Formula	Symmetry	System	Theory	Remark	Defect formation energy E^f for a mid-gap Fermi level [eV]
Li4Ca2MgSi2N6	C2/m	zinc at the lithium position, in the growth that favours it most	r2SCAN with HSE06 band edges	-	1.23
Sr3Mg2Cu2As4	P-3m1	strontium on the magnesium site, in the growth that favours it most	r2SCAN with HSE06 band edges	-	1.39
NaP	P212121	Ge on P's site, site 4a at 0.15 0.18 0.12, in the growth that favours it most	r2SCAN with HSE06 band edges	-	0.70
Mg6SeS5	C2/m	S vacancy, site 4g at 0 0.33 0, in the growth that favours it most	r2SCAN with HSE06 band edges	further charges may be stable	0.18
tetragonal In2S3	-	chlorine at the sulfur position, site 16h at 0 0.01 0.08, in the growth that favours it most	r2SCAN with HSE06 band edges	further charges may be stable	-0.70
YCo3O6	C2/m	vanadium at the cobalt position, site 4h at 0 0.17 0.5, in equilibrium with the phases into which the crystal would decompose	r2SCAN with HSE06 band edges	-	2.88
CsK2Sb	Fm-3m	Sr on K's site, in the growth that favours it most	r2SCAN+rVV10 with HSE06 band edges	further charges may be stable	0.13
Ca3SiO	Imma	hydrogen interstitial, in the growth that favours it most	r2SCAN with HSE06 band edges	further charges may be stable	1.04
Sn5(BF4)F9	P2_1/c	fluorine vacancy, site 4e at 0.12 0.02 0.5, in the growth that favours it most	r2SCAN+rVV10 with HSE06 band edges	further charges may be stable	0.77
ZnInPS	R3m	zinc vacancy, in the growth that favours it most	r2SCAN with HSE06 band edges	further charges may be stable	1.19
ZnInGaO4	R3m	zinc vacancy, in the growth that favours it most	r2SCAN with HSE06 band edges	further charges may be stable	4.32
WN2	Fd-3m	lithium interstitial, in equilibrium with the phases into which the crystal would decompose	r2SCAN with HSE06 band edges	-	-0.62
CsLiCN2	P2/c	K on Cs's site, in the growth that favours it most	r2SCAN with HSE06 band edges	-	0.22
LiNbCl6	R-3	Dy on Li's site, in the growth that favours it most	r2SCAN+rVV10 with HSE06 band edges	further charges may be stable; The perfect crystal gains by a distortion that a defect or a carrier set off in another calculation, so it is probably unstable at 0 K, and these numbers are for the undistorted form	-1.53
MgZnTeSe	R3m	zinc vacancy, in the growth that favours it most	r2SCAN+rVV10 with HSE06 band edges	further charges may be stable	0.95
CsErCdTe3	Cmcm	Cd on Er's site, in the growth that favours it most	r2SCAN+rVV10 with HSE06 band edges	further charges may be stable	0.12
C10Cl8	P2_1/c	selenium at the chlorine position, site 4e at 0.47 0.5 0.16, in equilibrium with the phases into which the crystal would decompose	r2SCAN+rVV10 with HSE06 band edges	-	2.57
Cu2Ga2SeS3	C2	selenium on the sulfur site, site 4c at 0.25 0.24 0.25, in the growth that favours it most	r2SCAN with HSE06 band edges	-	0.03
BaGa2Ge2O8	P2_1/c	dysprosium at the barium position, in the growth that favours it most	r2SCAN with HSE06 band edges	further charges may be stable	0.90
MgSnN2	I-42d	aluminum at the magnesium position, in equilibrium with the phases into which the crystal would decompose	r2SCAN with HSE06 band edges	-	-0.26
Nd(IO3)3	P21/c	Hf on Nd's site, in equilibrium with the phases into which the crystal would decompose	r2SCAN with HSE06 band edges	-	2.05
2H-WS2	P63/mmc	F on S's site, in the growth that favours it most	r2SCAN+rVV10 with HSE06 band edges	-	1.84
KNb3O8	Cmcm	Nd on K's site, in the growth that favours it most	r2SCAN with HSE06 band edges	further charges may be stable	-2.38
ZnInAlO4	Cmcm	tin at the indium position, in the growth that favours it most	r2SCAN with HSE06 band edges	-	-0.87
H-type La2Si2O7	-	interstitial lanthanum, in the growth that favours it most	r2SCAN with HSE06 band edges	further charges may be stable	3.47
Sc3InS6	R3	indium on the scandium site, site 3a at 0 0 0, in the growth that favours it most	r2SCAN with HSE06 band edges	further charges may be stable	-0.06
Pb5ZrTi4O15	Cmm2	interstitial H, in the growth that favours it most	r2SCAN with HSE06 band edges	-	0.86
Y3CuSiS7	P6_3	yttrium on the copper site, in the growth that favours it most	r2SCAN with HSE06 band edges	further charges may be stable	1.93
Ag2BeSiS4	I-4	Be vacancy, in the growth that favours it most	r2SCAN with HSE06 band edges	further charges may be stable	-0.04
CaTe2O5	P2_1/c	antimony at the tellurium position, site 4e at 0.35 0.14 0.49, in the growth that favours it most	r2SCAN with HSE06 band edges	-	0.86
PtO2	P6_3mc	copper interstitial, in equilibrium with the phases into which the crystal would decompose	r2SCAN+rVV10 with HSE06 band edges	further charges may be stable	2.87
monoclinic Ga2O3	-	hydrogen interstitial, in the growth that favours it most	r2SCAN with HSE06 band edges	-	-0.09